Calculated properties

Task: estimate the r²SCAN+rVV10 result for PdTl₂I₂Cl₄ (I4/mmm, No. 139).
Answer: mean atomic volume 29.1 Å³ per atom

In experiments on WO3 (P21/c), the band gap is 2.8 eV (approximate).
Q: What does HSE give for WO₃ (Cc, No. 9)?
A: The computed energy gap is 4.38 eV.

Q: What does r²SCAN give for Sn₄Rh₆B (P6̄m2, No. 187)?
A: The mass density is 9.67 g/cm^3, the E_coh per atom is 5.01 eV/atom and the N(EF) is 0.55 per eV per atom.

Q: What does BLYP give for zinc-blende SiGe (F-43m) (-0.5% biaxial strain in the (001) plane)?
A: The effective mass of electrons is 0.14 m₀.

Q: What does GGA-PBEsol give for In₂ScYN₄ (P4mm, No. 99) (remark: doubtful)?
A: The static dielectric constant is 83.4.

Task: estimate the r²SCAN result for AlCu (P2/m, No. 10) (on the lattice of AgAl).
Answer: DOS near EF (about ±0.2 eV) 0.371 states/eV per atom

Q: What does GGA-PBE give for Al₃AuBa (I4mm, No. 107)?
A: The mass density is 5.94 g/cm^3, the energy above the convex hull of competing phases is -30 meV atom⁻¹, the E_coh per atom is 3.51 eV/atom and the N(EF) is 0.48 per eV per atom.

Task: estimate the GGA-PBEsol result for cubic Laves phase Al₂La (Fd3̄m, No. 227) (remark: without LO-TO splitting).
Answer: highest phonon wavenumber at q = 0 (without LO–TO splitting) 330 cm^-1

Q: What does r²SCAN give for CsIn(OH)4 (C2)?
A: The optical dielectric constant is 2.82, the frequency of the softest optical mode at the Brillouin-zone center is 49 cm^-1 and the highest zone-centre vibrational frequency including the LO shift is 3747 cm^-1.

Q: What does HSE give for LuLaMgO₄ (I4mm, No. 107)?
A: The computed energy gap is 4.36 eV.

Task: estimate the LDA result for the point defect Zn_Au in AuPd (R3̄m, No. 166) (1 in 16).
Answer: lattice parameter a 2.798 Å, c 13.52 Å, ⟨d⟩ from the doped site to its 12 NNs 2.750 Å and change in cell volume per atom -0.774 %

Q: What does G0W0 from r²SCAN give for ScLaOSe₂ (P2₁/m, No. 11) (start: r²SCAN)?
A: The smallest direct energy gap from single-shot GW with r²SCAN orbitals and eigenvalues is 3.03 eV and the difference between the direct and fundamental band gaps (G0W0 from r2SCAN) is 0.00 eV.

Q: What does r²SCAN give for Li₂Sb (P6̄2m, No. 189)?
A: The lowest plasma energy ħω_p over all polarisations is 0.75 eV, the solar absorptivity of a planar surface is 55 %, the Q_LSP (−ε′/ε″) at 555 nm is 0.00, the R(555 nm) is 48 % and the reflectance contrast between polarisations at 555 nm is 63 points.

Task: estimate the r²SCAN result for CuCs₂O₂ (Ibam, No. 72).
Answer: net magnetization 0.00 μB per atom

Q: What does CHGNet 0.3.0 (machine-learned potential) give for TaWSi4 (C2/m) (+1.2% biaxial strain in the (010) plane)?
A: The mean atomic volume is 14.3 Å³ per atom.

Task: estimate the r²SCAN result for MgNb2W2O12 (R3) (remark: without LO-TO splitting).
Answer: highest phonon wavenumber at q = 0 (without LO–TO splitting) 1017 cm^-1

In experiments on Pd (fcc, Fm-3m), the mean surface energy is 2.1 J/m².
Task: estimate the GGA-PBEsol result for the (111) surface of Pd (Fm-3m) (11.4 Å film) (remark: doubtful: it includes the strain energy of another functional's geometry).
Answer: surface formation energy 1.68 J/m²

Q: What does r²SCAN give for RuLaC (P4/nmm, No. 129)?
A: The K0 is 65 GPa.

Q: What does GGA-PBEsol give for RuVNbC (P6̄m2, No. 187)?
A: The ΔHf is -0.36 eV/atom.

Q: What does r²SCAN give for CuGa (P3m1, No. 156)?
A: The DOS near EF (about ±0.2 eV) is 0.286 states/eV per atom, the average Fermi velocity is 9.251 10⁵ m/s, the orientationally averaged unscreened plasma frequency is 8.843 eV, the in-plane Drude plasma frequency is 9.189 eV, the unscreened plasma frequency along c is 8.107 eV and the ρ × λ (directional average) is 7.787 10⁻¹⁶ Ω m².

Task: estimate the r²SCAN result for Ra₂TlSbO₆ (Fm3̄m, No. 225).
Answer: mass density 9.39 g/cm^3, energy above the convex hull of competing phases -50 meV atom⁻¹, E_coh per atom 4.50 eV/atom and N(EF) 0.02 per eV per atom

Task: estimate the r²SCAN+rVV10 with independent particles and HSE06's gap, at long wavelengths result for chalcopyrite SnZnAs₂ (I4̄2d, No. 122).
Answer: long-wavelength birefringence in the independent-particle approximation 0.028 and index of refraction n(λ → ∞) at the independent-particle level 3.52

Task: estimate the GGA-PBE result for Cr₆YGe₆ (P6/mmm, No. 191).
Answer: mass density 7.40 g/cm^3, energy above the convex hull of competing phases 25 meV atom⁻¹, E_coh per atom 4.14 eV/atom and N(EF) 0.81 per eV per atom

Task: estimate the GGA-PBEsol result for LiNaS (F4̄3m, No. 216).
Answer: polycrystalline transverse sound velocity 2.786 km s⁻¹ and ΘD (elastic) 345.9 K